[DFT-r2SCAN] triclinic Li₂AgZnF₆ [P1]: average silver spin moment with its induced spin polarisation included = 1 Bohr magnetons
[DFT-r2SCAN] tetragonal ZrCo₂Ge₂ [I4/mmm]: average cobalt spin moment with its induced spin polarisation included = 0.70 Bohr magnetons
[r2SCAN+rVV10] orthorhombic Rb₂MnSiSe₄ [Fddd]: average manganese spin moment with its induced spin polarisation included = 5 Bohr magnetons
[r2SCAN+U] monoclinic AuCr(SO₄)₂ [C2/m]: average chromium spin moment with its induced spin polarisation included = 3 Bohr magnetons
[DFT-r2SCAN] tetragonal V₂RhPd [P4/mmm] (remark: The state that began with all its spins parallel has lost its moments, and lies 21 meV per spin above this order in r2SCAN, which is far less than parallel spins do in the model. So its spins don't follow the model, and none of these values can be relied on): average vanadium spin moment with its induced spin polarisation included = 0.90 Bohr magnetons
[r2SCAN+U] triclinic CoCrV₄O₁₂ [P1]: average cobalt spin moment with its induced spin polarisation included = 3 Bohr magnetons, average chromium spin moment with its induced spin polarisation included = 3 Bohr magnetons
[r2SCAN+U] rhombohedral Na₂LiVCl₆ [R3]: average vanadium spin moment with its induced spin polarisation included = 2 Bohr magnetons
[r2SCAN+U+rVV10] monoclinic Mn₅CrO₁₂ [C2/m]: average chromium spin moment with its induced spin polarisation included = 2 Bohr magnetons
[r2SCAN+rVV10] C10H14Cl2CoN2O2 [P-1]: average cobalt spin moment with its induced spin polarisation included = 3 Bohr magnetons
[DFT-r2SCAN] Zr2Mo3Cr [R-3m]: average chromium spin moment with its induced spin polarisation included = 1.32 Bohr magnetons
[r2SCAN+U] monoclinic EuPtBr₆ [C2/c]: average europium spin moment with its induced spin polarisation included = 6.98 Bohr magnetons
[r2SCAN+U] tetragonal K₂MnCl₂F₂ [I4/mmm]: average manganese spin moment with its induced spin polarisation included = 5 Bohr magnetons
[r2SCAN+U] tetragonal FeRhTeO₆ [P4₂nm]: average iron spin moment with its induced spin polarisation included = 5 Bohr magnetons
[DFT-r2SCAN] cubic VCrMn₂ [Fm3̄m]: average vanadium spin moment with its induced spin polarisation included = 2.47 Bohr magnetons, average chromium spin moment with its induced spin polarisation included = 3.26 Bohr magnetons, average manganese spin moment with its induced spin polarisation included = 3.36 Bohr magnetons
[DFT-r2SCAN] BaMnS2 [P4/nmm]: average manganese spin moment with its induced spin polarisation included = 4.79 Bohr magnetons
[DFT-r2SCAN] monoclinic MgTi₂S₄ [C2/m]: average titanium spin moment with its induced spin polarisation included = 0.99 Bohr magnetons
[r2SCAN+U] RaCrF4 [I4/mcm]: average chromium spin moment with its induced spin polarisation included = 4 Bohr magnetons
[r2SCAN+U+rVV10] monoclinic LiMnI₃ [C2/m]: average manganese spin moment with its induced spin polarisation included = 5 Bohr magnetons
[DFT-r2SCAN] monoclinic RhPd₂Pt₆ [C2/m]: average rhodium spin moment with its induced spin polarisation included = 1.24 Bohr magnetons, average palladium spin moment with its induced spin polarisation included = 0.44 Bohr magnetons
[r2SCAN+U] CaCr₂O₄ spinel: average chromium spin moment with its induced spin polarisation included = 3 Bohr magnetons
[DFT-r2SCAN] LaMgCo [P-1]: average cobalt spin moment with its induced spin polarisation included = 1.05 Bohr magnetons
[r2SCAN+U] monoclinic LiMnTiO₄ [C2/c]: average manganese spin moment with its induced spin polarisation included = 4 Bohr magnetons
[DFT-r2SCAN] trigonal Tl₂IrF₆ [P3̄m1]: average iridium spin moment with its induced spin polarisation included = 1 Bohr magnetons
[DFT-r2SCAN] Rb2IrBr5Cl [I4mm]: average iridium spin moment with its induced spin polarisation included = 1 Bohr magnetons
[DFT-r2SCAN] TlGdBeF6 [P21/m]: average gadolinium spin moment with its induced spin polarisation included = 7 Bohr magnetons
[DFT-r2SCAN] monoclinic Mn₂TiS₄ [C2/m]: average manganese spin moment with its induced spin polarisation included = 4.83 Bohr magnetons
[DFT-r2SCAN] Mg6MnVO8 [P4/mmm]: average manganese spin moment with its induced spin polarisation included = 4.85 Bohr magnetons, average vanadium spin moment with its induced spin polarisation included = 2.89 Bohr magnetons
[r2SCAN+U] FeNb2O6 [P42/mnm]: average iron spin moment with its induced spin polarisation included = 4 Bohr magnetons
[r2SCAN+rVV10] orthorhombic Ba₂InTiSe₅ [Cmc2₁]: average titanium spin moment with its induced spin polarisation included = 1 Bohr magnetons
[DFT-r2SCAN] orthorhombic NiCr₂O₄ [Ima2]: average nickel spin moment with its induced spin polarisation included = 1.89 Bohr magnetons
[r2SCAN+U+rVV10] Ge2VF8 [P-1]: average vanadium spin moment with its induced spin polarisation included = 1 Bohr magnetons
[r2SCAN+U] rhombohedral Bi₂FeInO₆ [R3]: average iron spin moment with its induced spin polarisation included = 5 Bohr magnetons